Simulation summary

| Crystal | Symmetry | Theory | Remark | Result |
|---|---|---|---|---|
| Al2AsSb | Cm | GGA-PBEsol | - | conventional cell volume 163.1 Å³; number of formula units Z 2 |
| CaGeLuPd6 | R3m | GGA-PBEsol | - | conventional cell volume (hexagonal axes) 467.4 Å³; number of atoms in the cell 27 |
| RbScSe2 | R3m | HSE | - | conventional cell volume (hexagonal axes) 332.2 Å³; number of formula units Z 3 |
| Cu3FeNi12 | P4/mmm | r²SCAN | - | conventional cell volume (16 atoms) 171.8 Å³ |
| CdPbS2 | P4/mmm | LAK | - | conventional cell volume 99.92 Å³; number of atoms in the cell 4; volume per atom 24.98 Å³ |
| AgGe2P3 | Cmc21 | r²SCAN | - | conventional cell volume 508.8 Å³; number of formula units Z 4 |
| Li2CdSiS2Se2 | Pm | BEEF-vdW | - | conventional cell volume 363.5 Å³; number of formula units Z 2; volume per atom 22.72 Å³ |
| α-OSn | - | rev-vdW-DF2 | - | conventional cell volume 71.67 Å³; number of formula units Z 2 |
| AgLaNi4 | F-43m | r²SCAN | - | conventional cell volume 353.4 Å³; number of atoms in the cell 24 |
| BaCN2 | C2/m | BEEF-vdW | - | conventional cell volume (8 atoms) 167.9 Å³ |
| Cs5MnO4 | P-1 | r²SCAN | - | conventional cell volume (20 atoms) 555.4 Å³ |
| TeTi3 | Pm-3m | r²SCAN | - | conventional cell volume (4 atoms) 70.34 Å³ |
| BaNOY | Pca2_1 | HSE | - | conventional cell volume (Z = 4) 334.4 Å³ |
| HoN | Fm-3m | PET-OMat-S (machine-learned potential) | not the ground state | conventional cell volume 115.9 Å³; number of formula units Z 4 |
| La3Al | I4/mmm | PET-OMAD-S (machine-learned potential) | - | conventional cell volume 230.2 Å³; number of atoms in the cell 8 |
| Cd3PbSe2Te2 | R3m | GGA-PBE | - | conventional cell volume (hexagonal axes) 663.1 Å³; number of formula units Z 3; volume per atom 27.63 Å³ |
| ReTe2 | P6_3/mmc | rev-vdW-DF2 | - | conventional cell volume (6 atoms) 157.1 Å³; volume per atom 26.18 Å³ |
| CuIr4Ti | F-43m | r²SCAN-L | - | conventional cell volume 380.7 Å³; number of formula units Z 4 |
| 2H-Se2W | P6_3/mmc | GFN1-xTB (tight binding) | - | conventional cell volume 113.1 Å³; number of formula units Z 2 |
| Mn2O6Si | Pbcn | HSE | - | conventional cell volume (36 atoms) 306.4 Å³; volume per atom 8.510 Å³ |
| AlRh3Sr2 | R-3m | PET-OMat-S (machine-learned potential) | - | conventional cell volume (hexagonal axes) 355.4 Å³; number of atoms in the cell 18 |
| CGaNbTi | P6_3mc | LDA | - | conventional cell volume 107.9 Å³; number of formula units Z 2; volume per atom 13.48 Å³ |
| Mo2Ta3W3 | Immm | HISS | - | conventional cell volume (16 atoms) 261.5 Å³; volume per atom 16.34 Å³ |
| VW | Cmme | GGA-PBEsol | - | conventional cell volume (Z = 4) 115.2 Å³; volume per atom 14.39 Å³ |
| Ga2InN2Sb | Cm | LDA | - | conventional cell volume 201.5 Å³; number of formula units Z 2 |
| TiMoAl2 | P21/m | r²SCAN | - | conventional cell volume 123.4 Å³; number of atoms in the cell 8 |
| BaCaMg | I4mm | r²SCAN | - | conventional cell volume 253.6 Å³; number of formula units Z 2 |
| CsCl-type LaMg | - | SCAN | - | conventional cell volume 62.55 Å³; number of atoms in the cell 2 |
| Zn2HfTiN4 | Pm | HSE | - | conventional cell volume (8 atoms) 91.04 Å³ |
| BaN4Ti2Zn | Pc | r²SCAN | - | conventional cell volume 441.0 Å³; number of atoms in the cell 32; volume per atom 13.78 Å³ |
| HfTaV | Imma | HSE | - | conventional cell volume (Z = 4) 217.2 Å³; volume per atom 18.10 Å³ |
| RhSn2 | Fm-3m | SCAN | - | conventional cell volume 252.6 Å³; number of formula units Z 4 |